First-principles data

With HSE06, we obtain for LiAgF₄ [C2/c] a theoretical least direct gap of 3.83 eV, a density of 4.12 g/cm³ and an energy above competing phases of -56 meV/atom.